Computed values

Calculations on Ti$_3$WC$_4$ [P4/mmm] with r2SCAN yield a states at Fermi level of 0.32 per eV per atom. Calculations on Ti6PdSb [Fm-3m] with r2SCAN yield a states at Fermi level of 0.873 per eV per atom.